First-principles data

| Formula | Symmetry | Functional | Result |
|---|---|---|---|
| triclinic C10H12CuN8O | P-1, triclinic | r²SCAN+rVV10 | number of electrons in occupied 3d states per Cu atom 9.3; centroid of the occupied Cu 3d PDOS (E_VBM = 0) -2.16 eV; number of electrons in occupied 2p states per C atom 2.9; centroid of the occupied C 2p PDOS (E_VBM = 0) -5.76 eV; number of electrons in occupied 2p states per O atom 5.1; centroid of the occupied O 2p PDOS (E_VBM = 0) -4.59 eV |
| monoclinic Co-Ir compound Co2Ir | C2/m, monoclinic | r2SCAN | K_0 232 GPa |